Calculated properties

CoAl₆ (C2/m) was studied in GGA-PBE, where its volume of the unit cell equals 211.2 Å³, its number of atoms in the cell equals 14 and its volume per atom equals 15.09 Å³.
Within MEAM (force field), C₄Si (R3m) is found to have a volume of the conventional unit cell (hexagonal axes, 30 atoms) of 205.2 Å³.
Within SOGGA11-X, Cs₂KIrO₆ (Fm3̄m) is found to have a cell volume V (40 atoms) of 727.4 Å³.
La₄NiAl (F4̄3m) was studied in r²SCAN, where its volume of the conventional unit cell equals 2745 Å³ and its number of formula units Z equals 16.
Within r2SCAN+D3(BJ), LaMo₂Si₂N (I4/mmm) is found to have a unit-cell volume of 200.8 Å³ and a number of atoms in the cell of 12.
Within r²SCAN, Ti₂InC (R3̄m) is found to have a cell volume (hexagonal axes, 12 atoms) of 180.4 Å³.
Within r²SCAN, GeSi7 (Pmm2) is found to have a unit cell volume of 163.2 Å³ and a number of formula units Z of 1.
Within CHGNet 0.3.0 (machine-learned potential), Sc₆TeO₁₂ (R3̄) is found to have a unit cell volume (hexagonal axes) of 665.2 Å³ and a number of atoms in the cell of 57.
Cu₂CdGeO₄ (P3̄m1) was studied in GGA-PBE, where its conventional cell volume equals 110.6 Å³ and its number of atoms in the cell equals 8.
Mo₃OsPt₂ (P2₁/m) was studied in r²SCAN, where its unit cell volume (24 atoms) equals 360.7 Å³.
Within r2SCAN+rVV10, Cs₂OsS₄ (P2₁/m) is found to have a volume of the unit cell of 456.4 Å³ and a number of formula units Z of 2.
B2 CoAl was studied in r²SCAN, where its unit cell volume equals 22.46 Å³ and its number of formula units Z equals 1.
Within r²SCAN, SrW₂P₂ (I4/mmm) is found to have a volume of the conventional unit cell of 198.3 Å³, a number of formula units Z of 2 and a volume per atom of 19.83 Å³.
SrAgI₅Br (P1) was studied in PET-OMAD-S (machine-learned potential), where its unit cell volume equals 321.5 Å³, its number of formula units Z equals 1 and its volume per atom equals 40.19 Å³.
Within GGA-PBE, triclinic CuWO₄ is found to have a unit cell volume (12 atoms) of 142.4 Å³.
Zr6Al2CO (C2/m) was studied in SevenNet-0 (machine-learned potential), where its cell volume equals 354.9 Å³, its number of atoms in the cell equals 20 and its volume per atom equals 17.74 Å³.
Bi₃GaO₆ (R3) was studied in MACE-MPA-0+D3(BJ) (machine-learned potential), where its unit cell volume (hexagonal axes, Z = 3) equals 441.2 Å³ and its volume per atom equals 14.71 Å³.
Within PET-MAD-S 1.6 (machine-learned potential), Zr₂Ir (I4/mmm) is found to have a unit cell volume of 117.3 Å³ and a number of formula units Z of 2.
W5ReC6 (P-62m) was studied in r²SCAN, where its volume of the unit cell (Z = 1) equals 123.8 Å³ and its volume per atom equals 10.32 Å³.
C14 Laves phase HfMn₂ was studied in PBE0, where its unit cell volume equals 218.2 Å³ and its number of atoms in the cell equals 12.
KCaZrTaO₆ (F4̄3m) was studied in SevenNet-l3i5 (machine-learned potential), where its cell volume equals 551.1 Å³ and its number of formula units Z equals 4.
orthorhombic FeS₂ was studied in r²SCAN, where its unit-cell volume (Z = 2) equals 80.88 Å³ and its volume per atom equals 13.48 Å³.
Ti2CoNi3Si6 (Amm2) was studied in GGA-PBE, where its cell volume equals 336.7 Å³ and its number of atoms in the cell equals 24.
Ca₂ScNbSb₂ (P4̄m2) was studied in r2SCAN+rVV10, where its unit cell volume (6 atoms) equals 152.2 Å³.